Rb2HfO3 [No. 63]
functional: DFT (r2SCAN)
unit cell volume: 463.4 Å³
number of atoms in the cell: 24